First-principles data

Within MS-B86bl, Ta3NbPd8 (No. 71) (remark: doubtful: it includes the strain energy of another functional's geometry) is found to have an energy of mixing ΔE_mix (reference states: TaPd2 and NbPd2, both in space group I4/mmm) of -0.173 meV per atom.